Simulation summary

HSE06 gives the rubidium uranium telluride Rb2UTe3 (C2/m) a computed band gap E<sub>g</sub> of 1.96 eV.

r2SCAN predicts that AgIn5 (Cmmm) has an unscreened Drude ħω_p of 9.18 eV, a lowest bare plasma energy over all polarisations of 8.99 eV, an energy of the lowest plasmon mode of 11.11 eV, a Q<sub>LSP</sub> (−ε′/ε″) at 633 nm of 2.5, a solar absorptance α<sub>s</sub> (opaque) of 11 % and a light transmittance τ<sub>v</sub> of a 10 nm layer of 15 %.

r2SCAN+U predicts that a neutral O vacancy in CuFeO(PO4) (Pnma) (site 4c at 0.42 0.25 0.37, O-rich) has a ΔE<sub>f</sub> of 3.34 eV.

LDA gives the (001) surface of MnSe2O5 (C2/c) (10.2 Å film) a surface electron affinity (EA) of 3.41 eV.